Al4 As1 P1 Sb2 (R3m, rhombohedral) by HSE (remark: without LO-TO splitting) -> highest zone-center phonon 428 cm-1
Al3 Ru1 Sn2 Y3 (P-62m, hexagonal), (10-10)-oriented surface, 12.4 Å film by HSE -> work function 3.23 eV
B4 Ba2 Se13 (P21/c, monoclinic) by r²SCAN -> distance to the next valence band 0.00 eV
artroeite (H2PbAlO2F3) by HSE -> calculated band gap 5.88 eV
Zn2TeSe (P3m1), (11-20) surface, ending in Zn2TeSe over Zn2TeSe by r2SCAN+rVV10 -> tensile surface stress averaged over directions 0.4 N/m
Br6 F3 La2 Y1 (C2/m, monoclinic) by rVV10 -> shear modulus (Hill average) 12.43 GPa, Young's modulus (Hill average) 31.50 GPa, highest zone-centre vibration of the computed cell 452.9 cm⁻¹, Poisson's ratio (Hill average) 0.267
Sc4 Se3 Si1 (I4/mmm, tetragonal) by r²SCAN -> surface energy of the lowest termination of the easiest face 0.62 J/m², work function of the lowest termination of the easiest face 3.26 eV
B1 Mn1 Tc2 (Cmcm, orthorhombic), (041)-oriented surface by r²SCAN -> work function 4.44 eV
MgNb4VO12 (P1) by r2SCAN+U -> Neel temperature 8.2 K, mean field temperature 29 K, Curie Weiss temperature -25 K, magnon bandwidth 5.3 meV, fastest magnon speed 4.0 km/s, slowest magnon speed 0.58 km/s
Mg1 Pb1 Se1 Te1 (P63mc, hexagonal) by r²SCAN -> hole mass (harmonic mean over directions) 0.587 m_e
Ca2Ni2GaC (Immm), (100) surface, 8.0 Å film by TASK -> calculated band gap 0.00 eV
Cd3 Se2 Te1 (P3m1, trigonal) by SevenNet-0 (machine-learned potential) -> lowest optical phonon at the zone centre (negative if imaginary) 18.12 cm⁻¹